MnLi5N4 in P-42m; DFT-r2SCAN; volume of the unit cell 105.1 Å³; number of atoms in the cell 10
ZnRhRuV in F-43m; BLYP; unit cell volume 226.7 Å³; number of atoms in the cell 16; volume per atom 14.17 Å³
CuSrSb in P63/mmc; PET-MAD-S 1.6 (machine-learned potential); unit cell volume (Z = 2) 156.5 Å³; volume per atom 26.08 Å³
TiTcPtAl in F-43m; MS2; cell volume (16 atoms) 228.5 Å³; volume per atom 14.28 Å³
In5SrO8 in F-43m; DFT-r2SCAN; cell volume V (56 atoms) 829.3 Å³; volume per atom 14.81 Å³
U2La2O9 in P-3m1; DFT-r2SCAN; volume of the conventional unit cell 181.5 Å³; number of atoms in the cell 13; volume per atom 13.96 Å³
Al2La2CaLi4N6 in C2/m; DFT-HSE06; unit cell volume 380.7 Å³; number of formula units Z 2; volume per atom 12.69 Å³
ε-SnAg3 in Pmmn; DFT-r2SCAN; unit cell volume 150.5 Å³; number of atoms in the cell 8
Ti2CoPd in P4/mmm; DFT-PBEsol; unit cell volume 55.14 Å³; number of formula units Z 1
orthorhombic PtGe; SevenNet-l3i5 (machine-learned potential); cell volume (Z = 4) 135.5 Å³
Sc8RhSn2 in Immm; DFT-r2SCAN; unit cell volume (Z = 2) 490.6 Å³; volume per atom 22.30 Å³
Bi4InMg5 in C2/m; r²SCAN+rVV10; unit cell volume (20 atoms) 587.0 Å³; volume per atom 29.35 Å³
Zr2Te4O11Cl2 in P-1; r²SCAN+rVV10; unit cell volume 638.0 Å³; number of atoms in the cell 38
ZnCdSnO3 in Imm2; DFT-PBE; unit cell volume (Z = 2) 193.9 Å³
SrBiCoSbO6 in Pc; r²SCAN+U; unit-cell volume 257.6 Å³; number of formula units Z 2
Fe2Cs4O5 in C2/c; DFT-HSE06; cell volume V 1003 Å³; number of atoms in the cell 44
CdHg3S3Te in Pmn21; DFT-PBEsol; volume of the unit cell 436.3 Å³; number of formula units Z 2
Nb3BeTa2 in R-3m; DFT-PBEsol; unit cell volume (hexagonal axes, 18 atoms) 297.3 Å³; volume per atom 16.52 Å³
L12 Rh3Ti; LAK; cell volume (4 atoms) 58.49 Å³
Ga2AlIn3P6 in C2/m; DFT-HSE06; conventional cell volume (24 atoms) 443.9 Å³; volume per atom 18.50 Å³
Sn2In3Pd4Sb in P3m1; DFT-PBEsol; conventional cell volume 209.0 Å³; number of atoms in the cell 10
Ba4NaSb3O12 in Im-3m; r²SCAN+rVV10; volume of the conventional unit cell 565.2 Å³; number of atoms in the cell 40; volume per atom 14.13 Å³
Na2PtO2 in Immm; DFT-PBE; volume of the conventional unit cell 137.8 Å³; number of formula units Z 2
CrVP2O8F2 in P-1; r²SCAN+U; unit-cell volume (Z = 1) 163.4 Å³
BiRuO3 in Pm-3m; PET-OMat-S (machine-learned potential); unit-cell volume (Z = 1) 62.88 Å³
Co2VTiP2 in P-4m2; MS0; unit cell volume 78.17 Å³; number of atoms in the cell 6
MgInSb in R3m; SOGGA; volume of the conventional unit cell (hexagonal axes, 18 atoms) 476.7 Å³; volume per atom 26.48 Å³
Zn3STe2 in Cmc21; DFT-r2SCAN; unit cell volume (Z = 4) 605.8 Å³
In6P4SbAs in C2; PET-MAD-S 1.6+D3(BJ) (machine-learned potential); cell volume V 651.1 Å³; number of formula units Z 2
La2Se in Cmc21; DFT-PBEsol; cell volume (Z = 4) 396.7 Å³
post-aragonite CaCO3 in Pmmn; DFT-HSE06; cell volume 108.2 Å³; number of atoms in the cell 10
TaB3 in C2/m; DFT-r2SCAN; conventional cell volume (16 atoms) 137.1 Å³